Formula, Space group, Functional, Result
CdMgTe2, Pmc21, r2SCAN+rVV10 and r2SCAN, conduction-band Fröhlich electron–phonon coupling constant 0.478; polaron binding energy E_pol (electron) 12 meV; electron polaron effective mass 0.17 mₑ; hole Fröhlich coupling constant 1.12; h⁺ polaron binding energy 29 meV; m_pol (holes) 1.2 mₑ
O4PtSn, P2/m, r²SCAN, conduction-band Fröhlich electron–phonon coupling constant 0.681; polaron binding energy E_pol (electron) 44 meV; electron polaron effective mass 0.54 mₑ; average energy of the polar longitudinal-optic modes 64 meV
MgS2Zn, Cm, r²SCAN, conduction-band Fröhlich electron–phonon coupling constant 0.745; polaron binding energy E_pol (electron) 35 meV; electron polaron effective mass 0.28 mₑ; hole Fröhlich coupling constant 1.74; h⁺ polaron binding energy 83 meV; m_pol (holes) 2.2 mₑ
Cs2HgO2, I4/mmm, r2SCAN+rVV10 and r2SCAN, conduction-band Fröhlich electron–phonon coupling constant 4.40; polaron binding energy E_pol (electron) 114 meV; electron polaron effective mass 2.9 mₑ; hole Fröhlich coupling constant 6.52; average energy of the polar longitudinal-optic modes 25 meV